DFT results

HSE06 gives CsKO in R3m a calculated direct band gap of 3.13 eV and a calculated E_g^SOC of 2.54 eV.
r2SCAN predicts that GeSe4Sn in I-4 (1:1 superlattice) has a mass per unit volume of 4.630 g/cm^3, an average nearest-neighbor distance of 2.397 Å, a lattice constant a of 6.044 Å, a c-axis lattice parameter of 9.959 Å, an average distance between Ge and its 4 nearest neighbours of 2.366 Å and an average distance between Sn and its 4 nearest neighbours of 2.557 Å.
r2SCAN gives Fe4Ge in I4/m an iron 3d occupation number per atom of 6.8, a Fe 3d-band center vs. E_F (occupied states) of -2.60 eV, a germanium 4s occupation number per atom of 1.5, a Ge 4s-band center vs. E_F (occupied states) of -9.74 eV, a germanium 4p occupation number per atom of 3.3 and a Ge 4p-band center vs. E_F (occupied states) of -4.53 eV.
r²SCANh gives O47PdSb32 in P1 a calculated electronic band gap of 2.39 eV.
r2SCAN predicts that Ag2LiPSe4 in I-4 has a principal EFG component V_zz at the Se site of 46.1 ×10²¹ V/m² and an asymmetry parameter η of the Se EFG tensor of 0.19.
r2SCAN predicts that Ti2MoAl3 in Cmmm has an enthalpy of formation of -0.39 eV per atom.
r²SCAN+rVV10 shifted to the HSE06 gap predicts that HMgTe in C2/m has a direct optical absorption onset E_onset at 1 μm⁻¹ of 3.86 eV, a calculated E_onset − E_g of 0.27 eV, a direct optical absorption onset E_onset at 10 μm⁻¹ of 4.21 eV, a linear absorption coefficient (direct transitions, 589 nm) of 0.00 per μm and an ideal solar cell efficiency for a 0.5 μm thick absorber with direct absorption only of 0.2 %.
r²SCAN + spin-orbit coupling gives I6Li2RbSb in R-3 a valence-band spin splitting of 0.00 meV, a k-linear spin-splitting coefficient of the valence band of 0.00 eV Å, a conduction-band split-off energy of 0.38 eV, a spin-orbit-induced spin splitting in the conduction band of 0.00 meV and a conduction-band spin-splitting constant α of 0.00 eV Å.
In the lab, AgIn5S8 (spinel, Fd-3m) shows a density of 4.85 g/cm³ (directly measured, not X-ray). r2SCAN predicts that AgIn5S8 in F-43m has an energy above hull (E_hull) of 0.0 meV per atom, a crystal binding energy relative to isolated atoms of 3.47 eV per atom and a mass per unit volume of 4.84 g/cm^3.
In the lab, ZnGeP2 (I-42d) shows a density of 4.12 g/cm³ (single crystal). r2SCAN gives chalcopyrite ZnGeP2 in I-42d a mass per unit volume of 4.17 g/cm^3, an energy above the convex hull of competing phases of -40 meV per atom and a crystal binding energy relative to isolated atoms of 3.32 eV per atom.
r²SCAN+rVV10 with HSE06 band edges gives a V_P center in In2P2Sr in P6_3/mmc a zero-phonon line for electron capture in charge state 0 of 0.60 eV, a lattice relaxation energy for electron capture by the 0 charge state of 0.29 eV, an average phonon energy for electron capture in charge state 0 of 19 meV, a lower bound on the Huang–Rhys factor S for electron capture in charge state 0 of 15.4, a classical ΔE_b for nonradiative electron capture at charge 0 of 0.08 eV and an emission maximum assuming radiative electron capture by a center of charge 0 of 0.31 eV.
SevenNet-l3i5 (machine-learned potential) gives Br6PdSr in R-3 a second-order elastic constant C44 of 8.33 GPa, a Poisson's ratio (Hill) of 0.367, a polycrystalline longitudinal elastic wave velocity v_l of 2.451 km s⁻¹, a shear sound speed (polycrystalline) of 1.125 km s⁻¹ and an elastic Debye temperature θ_D of 119.5 K.
PET-OMat-S (machine-learned potential) gives VTe2 in Pnnm (remark: not the ground state) an enthalpy of formation of -0.29 eV per atom.
r2SCAN predicts that LaCoPdGe2 in I-4m2 has a resistivity–mean free path product along the worst axis of 30.0 ×10⁻¹⁶ Ω m².
r²SCAN with HSE06 band edges gives a N_O center in Cl2Hg2O2Sr in P2_1/c (Wyckoff position 4e at (0.33, 0.08, 1.0), chemical potentials fixed by the host's decomposition products) a ΔE_f(q = +3) with the Fermi energy at the VBM of 1.75 eV, a ΔE_f(q = +2) with the Fermi energy at the VBM of 2.06 eV, a ΔE_f(q = 0) with the Fermi energy at the VBM of 3.89 eV and a ΔE_f(q = -1) with the Fermi energy at the VBM of 5.68 eV.
r2SCAN gives CaTlInBr4 in Cm a m_e* of 0.55 mₑ.
HISS predicts that Cd2CuTi6 in Fmmm (+2.25% uniaxial deformation along [010]) has a density of states within about 0.2 eV of the Fermi energy of 0.327 states/eV per atom.
r²SCAN shifted to the HSE06 gap predicts that Hf2N2S in P-3m1 has a n_o(589 nm) of 2.85 and a RI at 589 nm (along c) of 2.86.
PBEsol predicts that AsCuPt2 in Fm-3m has an enthalpy of formation of -0.07 eV per atom.
PBEsol gives ScInCO in R-3m a second-order elastic constant C44 of 48.24 GPa, a Poisson's ratio (Hill) of 0.292, a polycrystalline longitudinal elastic wave velocity v_l of 6.547 km s⁻¹, a shear sound speed (polycrystalline) of 3.546 km s⁻¹ and an elastic Debye temperature θ_D of 492.3 K.
r²SCAN + spin-orbit coupling predicts that BaC8N8Pt2Rb2 in P4/mmm has a band gap E_g including spin-orbit coupling (r2SCAN) of 1.86 eV.
r2SCAN predicts that the (116) surface of RhCu2Al7 in P4/mnc has a surface energy σ of 1.49 J m⁻².
r2SCAN predicts that cerium thioborate (CeBS3) in Pna2_1 has a NN B–S separation of 1.80 Å and a NN Ce–S separation of 2.89 Å.
PBEsol+DMFT at 600 K with a fixed double counting gives MgMn2SnO6 in R3 (double counting: fixed, bands: pbesol, kelvin: 600) a spectral weight on magnetic ions normalised to the total at the poorer edge of the DMFT energy gap, assigned 0 if there is no gap or a broad band sets it of 13 %.